First-principles data

When PbSO (space group P2_12_12, #18) is calculated with DFT-r2SCAN, the conventional cell volume is 257.5 Å³ and the number of atoms in the cell is 12.

We ran PET-OMat-S (machine-learned potential) on LiCuZn2 (space group Immm, #71) and found that its conventional cell volume (Z = 2) is 105.7 Å³.

We ran PET-OMAD-S (machine-learned potential) on GaB3N4 (space group P-43m, #215) and found that its conventional cell volume (8 atoms) is 57.02 Å³.

When TiAl7 (space group P2/m, #10) is calculated with DFT-PBEsol, the conventional cell volume is 128.6 Å³ and the number of formula units Z is 1.

We ran DFT-PBE on AuCrTe2 (space group P-3m1, #164) and found that its conventional cell volume (Z = 1) is 95.44 Å³ and its volume per atom is 23.86 Å³.

We ran DFT-r2SCAN on V7Pt (space group I4/mmm, #139) and found that its conventional cell volume (Z = 2) is 213.3 Å³.

When AgLi2AsS4 (space group I-42m, #121) is calculated with DFT-r2SCAN, the conventional cell volume is 333.5 Å³, the number of atoms in the cell is 16 and the volume per atom is 20.84 Å³.

When LuRbO2 (space group R-3m) is calculated with DFT-PBEsol, the conventional cell volume (hexagonal axes) is 219.8 Å³ and the number of formula units Z is 3.

We ran r2SCAN+rVV10 on Lu4ReTe2 (space group I4/mcm, #140) and found that its conventional cell volume is 754.6 Å³ and its number of atoms in the cell is 28.

We ran DFT-r2SCAN on Zr24RuW7N48 (space group Cm, #8) and found that its conventional cell volume is 1987 Å³, its number of atoms in the cell is 160 and its volume per atom is 12.42 Å³.

We ran DFT-r2SCAN on Mg4V2O9 (space group P-3c1, #165) and found that its conventional cell volume (30 atoms) is 297.3 Å³.

We ran DFT-r2SCAN on BaIr6Al12 (space group R-3m, #166) and found that its conventional cell volume (hexagonal axes, 57 atoms) is 979.3 Å³.

We ran DFT-PBEsol on W3N (space group P6_322, #182) and found that its conventional cell volume (8 atoms) is 104.8 Å³.

We ran r2SCAN+rVV10 on SiSeS (space group C2/m) and found that its conventional cell volume is 315.1 Å³ and its number of formula units Z is 4.

When ZnPbTe2 (space group P4/mmm, #123) is calculated with PET-OMAD-S (machine-learned potential), the conventional cell volume (4 atoms) is 114.4 Å³.

When Hf2S (dihafnium sulfide) (space group P-3m1, #164) is calculated with r2SCAN-L, the conventional cell volume (3 atoms) is 57.79 Å³ and the volume per atom is 19.26 Å³.

When Na2CdGe2Se6 (space group Cc) is calculated with HSE06+D3, the conventional cell volume is 1143 Å³ and the number of formula units Z is 4.

When Sb2IrCoO6 (space group P4mm, #99) is calculated with rev-vdW-DF2, the conventional cell volume (10 atoms) is 126.0 Å³.

When Ir7Sn (space group Fm-3m) is calculated with DFT-r2SCAN, the conventional cell volume (Z = 4) is 472.8 Å³.

We ran r2SCAN+rVV10 on BaCdSbF (space group P4/nmm, #129) and found that its conventional cell volume is 204.0 Å³, its number of atoms in the cell is 8 and its volume per atom is 25.50 Å³.

When WMo3Te8 (space group Imm2, #44) is calculated with optB88-vdW, the conventional cell volume is 652.6 Å³ and the number of formula units Z is 2.

We ran PET-OMat-S (machine-learned potential) on ordered Hf0.5Ti0.5O2 (space group P2/c, #13) and found that its conventional cell volume is 155.3 Å³ and its number of atoms in the cell is 12.

When PbGeSi7C (space group Pm, #6) is calculated with PET-MAD-S 1.6 (machine-learned potential), the conventional cell volume is 401.6 Å³, the number of atoms in the cell is 20 and the volume per atom is 20.08 Å³.

We ran MACE-MPA-0 (machine-learned potential) on NiAgRu6 (space group P2/m) and found that its conventional cell volume (8 atoms) is 112.3 Å³.

We ran DFT-r2SCAN on HgPb7 (space group Fm-3m, #225) and found that its conventional cell volume (32 atoms) is 968.3 Å³.

We ran r2SCAN+rVV10 on Li3LaPo3 (space group R-3, #148) and found that its conventional cell volume (hexagonal axes) is 1321 Å³ and its number of formula units Z is 6.

We ran PET-OMAD-S (machine-learned potential) on AlB2-type scandium diboride and found that its conventional cell volume is 29.48 Å³ and its number of formula units Z is 1.

We ran PET-OMat-S (machine-learned potential) on In3VSe4 (space group I-43m, #217) and found that its conventional cell volume is 467.2 Å³ and its number of atoms in the cell is 16.

We ran r2SCAN+U on Mn4Pd9O26 (space group C2/m, #12) and found that its conventional cell volume (Z = 2) is 816.7 Å³.

When TiMoAl4 (space group Amm2, #38) is calculated with EAM (force field) (remark: doubtful: it relaxed to a cell whose proportions differ from the given one's by over 8%), the conventional cell volume is 206.2 Å³ and the number of formula units Z is 2.

We ran GFN1-xTB (tight binding) on Sn6GeSi5 (space group P3m1, #156) and found that its conventional cell volume is 330.8 Å³ and its number of formula units Z is 1.

We ran DFT-PBEsol on CdPbF6 (space group R-3, #148) and found that its conventional cell volume (hexagonal axes) is 391.4 Å³ and its number of atoms in the cell is 24.